First-principles data

We ran HSE06 on ZnSr₂GeN in No. 11 and found that its heat of formation is -0.51 eV atom⁻¹.